Calculated properties

1. Cs8Au3Cl4F in R-3m: r2SCAN+rVV10 average net Bader charge per Cs atom 0.83 e, average net Bader charge per Au atom -0.77 e, average net Bader charge per Cl atom -0.85 e, average net Bader charge per F atom -0.90 e
2. Na8BaSr3 in P3m1: r2SCAN average net Bader charge per Ba atom 0.52 e